First-principles data

At the DFT (r2SCAN) level, PbAgCs2F6 [Fm-3m] shows a cell volume (Z = 4) of 782.8 Å³ and a volume per atom of 19.57 Å³.
According to DFT-PBEsol, In4GaP4Bi [R3m] has a cell volume (hexagonal axes) of 794.7 Å³ and a number of formula units Z of 3.
At the DFT (r2SCAN) level, Ti3Pt5 [Ibam] shows a cell volume of 492.2 Å³ and a number of atoms in the cell of 32.
According to GFN1-xTB (tight binding), Ge5C3 [P-43m] has a cell volume (8 atoms) of 122.5 Å³ and a volume per atom of 15.31 Å³.
According to PET-MAD-S 1.6 (machine-learned potential), AlRe2B2 [Cmmm] has a cell volume (10 atoms) of 105.1 Å³ and a volume per atom of 10.51 Å³.
At the DFT-PBEsol level, Zr4N3O [Cmmm] shows a cell volume of 189.0 Å³, a number of formula units Z of 2 and a volume per atom of 11.81 Å³.
At the SCAN0 level, PbLiBr3 [Pm-3m] shows a cell volume (5 atoms) of 201.8 Å³.
According to DFT-PBEsol, Pd3W3Si2Ge [P-6] has a cell volume of 130.0 Å³ and a number of formula units Z of 1.
At the PET-OMat-S (machine-learned potential) level, Mg3HgO4 [Pmm2] shows a cell volume of 104.8 Å³, a number of formula units Z of 1 and a volume per atom of 13.10 Å³.
According to AM05, CdLaLiP2 [Pmmm] has a cell volume (Z = 1) of 96.52 Å³.
According to WC, Cs2Na3LiAs2 [Pm] has a cell volume of 251.2 Å³, a number of formula units Z of 1 and a volume per atom of 31.40 Å³.
According to r²SCAN+rVV10, Co2P [Amm2] has a cell volume of 189.9 Å³ and a number of atoms in the cell of 18.
According to DFT (r2SCAN), Pt2TiMgSb2 [I-42d] has a cell volume of 486.5 Å³ and a number of formula units Z of 4.
At the r²SCAN+SOC level, Nb2Hf2CN2 [Imm2] shows a cell volume (14 atoms) of 179.8 Å³ and a volume per atom of 12.84 Å³.
According to hybrid DFT (HSE06), rock-salt CdS has a cell volume of 162.2 Å³ and a number of atoms in the cell of 8.
According to DFT (r2SCAN), AuNa3Se2 [R-3c] has a cell volume (hexagonal axes) of 928.2 Å³, a number of formula units Z of 6 and a volume per atom of 25.78 Å³.
At the hybrid DFT (HSE06) level, IrPtAg2Al4 [P4mm] shows a cell volume of 121.6 Å³ and a number of atoms in the cell of 8.
At the vdW-DF2 level, Al4CuAg [P4/mmm] shows a cell volume of 112.8 Å³, a number of formula units Z of 1 and a volume per atom of 18.80 Å³.
According to r²SCAN+rVV10, Al4As2Se3 [Imm2] has a cell volume of 431.6 Å³, a number of atoms in the cell of 18 and a volume per atom of 23.98 Å³.
According to SevenNet-l3i5 (machine-learned potential), Zn2Mg2S3Se [P3m1] has a cell volume of 180.5 Å³ and a number of atoms in the cell of 8.
According to r²SCAN+U, FeScIn2O6 [R3] has a cell volume (hexagonal axes, Z = 3) of 354.3 Å³ and a volume per atom of 11.81 Å³.
At the PET-MAD-S 1.6 (machine-learned potential) level, PbCs2Cl3I [I4mm] shows a cell volume of 591.2 Å³ and a number of atoms in the cell of 14.
According to DFT (r2SCAN), Sn3Ru4Gd [Im-3m] has a cell volume of 273.9 Å³, a number of atoms in the cell of 16 and a volume per atom of 17.12 Å³.
According to DFT (r2SCAN), WNb2HfSi2 [Fmm2] has a cell volume (24 atoms) of 390.4 Å³ and a volume per atom of 16.26 Å³.